[r2SCAN meta-GGA] hexagonal Au2 Nb1 (#191), Nb 3d level, reference: niobium, in space group 229: binding energy from the Fermi level = 203.76 eV, binding energy shift = 1.46 eV, initial state part of the shift = 1.74 eV, screening part of the shift = -0.28 eV
[r2SCAN meta-GGA] NiAs-type AlAs (P63/mmc), As 3d core level, reference: arsenic, in space group 166: binding energy from the Fermi level = 40.02 eV, binding energy shift = -1.68 eV, initial state part of the shift = -1.68 eV, screening part of the shift = -0.01 eV